DFT results

monoclinic Ga2O3, C-for-O substitution; r2SCAN; metastable transition level above valence band (+4/+3): 1.39 eV; metastable transition level above valence band (+3/+2): 1.23 eV; metastable transition level above valence band (+2/+1): 1.64 eV; metastable transition level above valence band (+1/0): 1.11 eV